DFT results

Task: estimate the r2SCAN result for Pd₆Pt₅Sn in #65.
Answer: reflectance (λ = 450 nm) 63 %, reflectance (λ = 550 nm) 68 %, reflectance (λ = 633 nm) 71 % and reflectance (λ = 650 nm) 72 %

Q: What does r2SCAN give for BaNiGe3 in I4mm?
A: The reflectance (λ = 450 nm) is 50 %, the reflectance (λ = 550 nm) is 54 %, the reflectance (λ = 633 nm) is 53 % and the reflectance (λ = 650 nm) is 53 %.

Task: estimate the r2SCAN result for BaMgAu2In in I-4m2.
Answer: reflectance (λ = 450 nm) 54 %, reflectance (λ = 550 nm) 62 %, reflectance (λ = 633 nm) 71 % and reflectance (λ = 650 nm) 72 %

Q: What does r2SCAN give for LaNiPdSnSb in #129?
A: The reflectance (λ = 450 nm) is 39 %, the reflectance (λ = 550 nm) is 45 %, the reflectance (λ = 633 nm) is 51 % and the reflectance (λ = 650 nm) is 52 %.

Task: estimate the r2SCAN+rVV10 result for Y₅HgSe₄ in #87.
Answer: reflectance (λ = 450 nm) 36 %, reflectance (λ = 550 nm) 42 %, reflectance (λ = 633 nm) 47 % and reflectance (λ = 650 nm) 48 %

Q: What does r2SCAN give for Ba₂Ca₃Rh₂ in #12?
A: The reflectance (λ = 450 nm) is 51 %, the reflectance (λ = 550 nm) is 52 %, the reflectance (λ = 633 nm) is 52 % and the reflectance (λ = 650 nm) is 52 %.

Q: What does r2SCAN give for MgIr₄Zn₂Ge in #123?
A: The reflectance (λ = 450 nm) is 48 %, the reflectance (λ = 550 nm) is 46 %, the reflectance (λ = 633 nm) is 44 % and the reflectance (λ = 650 nm) is 44 %.

Q: What does r2SCAN give for Zr₂AuZn₂ in #127?
A: The reflectance (λ = 450 nm) is 50 %, the reflectance (λ = 550 nm) is 53 %, the reflectance (λ = 633 nm) is 53 % and the reflectance (λ = 650 nm) is 53 %.